Crystal & Symmetry & Theory & Remark & Intrinsic σ/τ at 300 K [×10¹⁸ per Ω m s] & Intrinsic σ/τ at 600 K [×10¹⁸ per Ω m s] & Intrinsic σ/τ at 900 K [×10¹⁸ per Ω m s] \\
\hline
SrPd & Cmcm & r²SCAN + SOC & The undoped crystal's own electrons and holes change the coefficient by 10 μV/K or more up to 10²¹ per cm³ at 300 K, up to 10²¹ at 600 K and up to 10²¹ at 900 K, and the second set's often at heavier doping and lower temperature too. Those values, of which some even have their sign reversed, hang on the overlap, and on giving electrons and holes the same relaxation time & 69 & 88 & 110 \\